DFT results

When Cu<sub>2</sub>Te<sub>3</sub> [P-3m1] is calculated with r2SCAN+rVV10, the unit-cell volume (5 atoms) is 116.3 Å³ and the volume per atom is 23.26 Å³.
When NaCaAlF6 [P321] is calculated with r2SCAN, the conventional cell volume is 347.8 Å³ and the number of atoms in the cell is 27.
When InGaAl2N4 [Pm] is calculated with PBEsol, the cell volume V is 94.70 Å³ and the number of formula units Z is 1.
When Ag<sub>2</sub>CuTi [P4/nmm] is calculated with r2SCAN, the volume of the conventional unit cell (Z = 6) is 378.5 Å³.
When ZnCd<sub>2</sub>PbSe<sub>4</sub> [Cm] is calculated with HSE06, the cell volume is 466.8 Å³, the number of formula units Z is 2 and the volume per atom is 29.17 Å³.
We ran r2SCAN on Pb<sub>2</sub>In<sub>2</sub>Ba [I4/mmm] and found that its unit-cell volume is 333.0 Å³ and its number of formula units Z is 2.
When TiZrHfTe<sub>3</sub>S<sub>3</sub> [P1] is calculated with HSE06+D3(BJ), the unit cell volume (Z = 1) is 218.0 Å³ and the volume per atom is 24.22 Å³.
When PbNb<sub>5</sub> [Cmmm] is calculated with HSE06, the conventional cell volume (12 atoms) is 223.8 Å³.
We ran r2SCAN on Ga4N3P [P3m1] and found that its unit cell volume is 106.6 Å³ and its number of atoms in the cell is 8.
When Al<sub>4</sub>TeSe<sub>2</sub>S [P3m1] is calculated with SevenNet-l3i5+D3(BJ) (machine-learned potential), the unit-cell volume is 207.7 Å³ and the number of atoms in the cell is 8.
We ran LDA on TlRbTeSe<sub>4</sub> [Cm] and found that its unit cell volume is 399.2 Å³ and its number of formula units Z is 2.
We ran SevenNet-l3i5 (machine-learned potential) on fcc Ir [Fm-3m] and found that its cell volume is 58.23 Å³ and its number of atoms in the cell is 4.